DFT results

* ZnCdTe₂ in P4̄m2, conduction electrons: PBEsol on HSE06 bands+SOC highest phonon energy 24 meV